Computed values

| Compound | Symmetry | System | Functional | Remark | Result |
|---|---|---|---|---|---|
| Sc5Sn3 | P6_3/mcm, hexagonal | - | r²SCAN | - | coefficient of thermal expansion (CTE) in the a direction at 300 K 10.1 ppm/°C; αb (300 K) 10.1 ppm/°C; αc(300 K) 13.6 ppm/°C |
| rhombohedral BiAlO3 | - | missing oxygen atom (VO), in the growth that favours it most | r2SCAN with HSE06 band edges | - | formation energy in the -4 charge state with the Fermi level at the valence band maximum 19.51 eV |
| Ba3Ag2Zn4 | C2/m, monoclinic | - | r²SCAN | - | bulk modulus B 33 GPa |
| C18H36N8O8S2 | P-1, triclinic | - | r2SCAN+rVV10 | - | average QTAIM atomic volume of C 6.9 Å^3; average QTAIM atomic volume of H 4.6 Å^3; average QTAIM atomic volume of O 16.7 Å^3; average QTAIM atomic volume of N 15.3 Å^3; average QTAIM atomic volume of S 28.4 Å^3 |
| Ag3Sn | Imm2, orthorhombic | - | r²SCAN | - | SC gap 0.022 meV; λL 32 nm; coherence length ξ 8000 nm; phonon-enhanced Sommerfeld coefficient 3.6 mJ/(K² mol of formula units); DOS at EF summed over both spin channels 0.27 per eV per atom; ħΩ_p 7.2 eV |
| CsPbCrCl6 | P312, trigonal | - | r2SCAN+U+rVV10 | - | magnetic moment per atom 0.0 Bohr magnetons per atom |
| EuAt2·2H2O | C2/c, monoclinic | - | r2SCAN shifted to the HSE06 gap | - | n(0) 1.96; ion-clamped dielectric constant 3.83; optical constant n at 589 nm 2.01; double refraction at long wavelengths 0.044; 589 nm birefringence 0.045; Abbe value 25 |
| Nb2NiRuSn2 | I-42d | C on Sn's site | r2SCAN with HSE06 band edges | - | transition level (+4/+3) above Ev 0.26 eV; transition level (+4/+3) below Ec 0.31 eV |
| monoclinic double perovskite Sr2CaMoO6 | - | - | r²SCAN | - | frequency of the highest phonon mode 786 cm^-1; first moment of the normalized phonon density of states 313 cm^-1; Debye temperature from the mean phonon frequency 601 K; maximum phonon gap 66 cm^-1; ZPVE 58.2 meV atom⁻¹; specific heat cv at 298 K 0.493 kJ/(kg K) |
| Mg4TiN4 | P-1 | S on N's site, site 2i at 0.34 0.32 0.53, in the growth that favours it most | r2SCAN with HSE06 band edges | further charges may be stable | E_form (EF at midgap) 0.43 eV |
| CsNbO3 | P2_1/c, monoclinic | - | r²SCAN | - | vibrational free energy at 50 K 57 meV atom⁻¹; vibrational free energy at 100 K 53 meV atom⁻¹; vibrational free energy at 200 K 38 meV atom⁻¹; vibrational free energy at 298 K 14 meV atom⁻¹; vibrational free energy at 600 K -96 meV atom⁻¹; vibrational free energy at 1000 K -298 meV atom⁻¹ |
| AgNaSn2F6 | R3 | - | GGA-PBEsol | - | theoretical smallest direct gap 3.102 eV |
| TlH2F3 | C2/c, monoclinic | - | r²SCAN | - | electron DOS effective mass 2.2 m0; effective density of states at the conduction band edge at 300 K 7.9e+19 cm^-3; energy offset of the second conduction band from the first 0.39 eV; hole effective mass 1.7 m0; density of states effective mass of holes 4.9 m0; Nv at 300 K 2.7e+20 cm^-3 |
| KCaP | P4/nmm | - | r2SCAN+rVV10 | - | formation enthalpy -1.0 eV/atom |
| BaRhAs2 | R-3m, rhombohedral | - | GGA-PBEsol | - | density of electronic states g(E) within roughly 0.2 eV on either side of the Fermi level 0.421 states/eV per atom; mean Fermi speed 5.586 10⁵ m/s; direction-averaged Drude plasma frequency 4.115 eV; basal-plane Drude plasma energy ħω_p 4.561 eV; ħω_p,c 3.031 eV; direction-averaged ρλ 17.70 10⁻¹⁶ Ω m² |
| CdIn2SnAs4 | I-42m, tetragonal | - | HSE06 with spin–orbit coupling | - | Seebeck coefficient α at 300 K without doping -429 uV/K; Seebeck coefficient α at 600 K without doping -210 uV/K; Seebeck coefficient α at 900 K without doping -141 uV/K |